First-principles data

Task: estimate the DFT-r2SCAN result for trigonal TiNa₂O₂ (P3̄m1) (remark: the magnetic order is undecided).
Answer: magnetization M 0.2 μB/atom

Task: estimate the DFT-r2SCAN result for tetragonal NbK₂O₃F (I4mm).
Answer: mass per unit volume 3.69 g/cm^3, E_hull (compound itself excluded from the hull) -4 meV atom⁻¹ and atomization energy per atom 5.33 eV/atom

Task: estimate the DFT-r2SCAN result for Na4IF3 (Pm-3m) (remark: doubtful: it includes the strain energy of another functional's geometry).
Answer: heat of formation -2.2 eV/atom

Task: estimate the DFT-PBE result for rhombohedral Be₁₇Sc₂ (R3̄m).
Answer: magnetization M 0.0 μB/atom

Task: estimate the DFT-PBEsol result for tetragonal Tl₂CdTe₄ (I4̄) (remark: without LO-TO splitting).
Answer: highest phonon wavenumber at q = 0 (without LO–TO splitting) 152 1/cm

Q: What does DFT-PBEsol give for cubic Ir₃Zr (Pm3̄m) (in the unit cell of TaIr₃)?
A: The D(E) averaged from about 0.2 eV below to about 0.2 eV above EF is 0.645 states/eV per atom and the average Fermi velocity is 5.521 10⁵ m/s.

Q: What does DFT-PBEsol give for cubic ordered Ba₀.₈₇₅Sr₀.₁₂₅ (Fm3̄m)?
A: The V/N is 58 Å³ per atom.

Q: What does r2SCAN+rVV10 give for CsAg3Tl2P2 (R-3m)?
A: The magnetization M is 0.0 μB/atom.